r2SCAN+SOC run on SmMgIn in P-62m, holes (remark: The undoped crystal's own electrons and holes change the coefficient by 10 μV/K or more up to 10²⁰ per cm³ at 300 K, up to 10²¹ at 600 K and up to 10²¹ at 900 K, and the second set's often at heavier doping and lower temperature too. Those values, of which some even have their sign reversed, hang on the overlap, and on giving electrons and holes the same relaxation time. r2SCAN can close a real gap. In the DFT code and without spin-orbit coupling, HSE06 gives these bands no gap) finished: Seebeck coefficient at 900 K and a carrier concentration of 1e+18 cm⁻³ = -24 μV K⁻¹, Seebeck coefficient at 900 K and a carrier concentration of 1e+19 cm⁻³ = -23 μV K⁻¹, Seebeck coefficient at 900 K and a carrier concentration of 1e+20 cm⁻³ = -18 μV K⁻¹, Seebeck coefficient at 900 K and a carrier concentration of 1e+21 cm⁻³ = 44 μV K⁻¹